When the hafnium oxide HfO in P$\bar{6}$2m, no. 189 is calculated with r²SCAN, the theoretical density is 12.98 g/cm^3, the E$_{coh}$ per atom is 7.39 eV per atom and the DOS at the Fermi level is 0.009 per eV per atom.